TeO$_{2}$ [P$\bar{4}$2$_{1}$m] was studied in r²SCAN+D3(BJ) (remark: doubtful), where its cell volume (Z = 2) equals 101.4 Å³.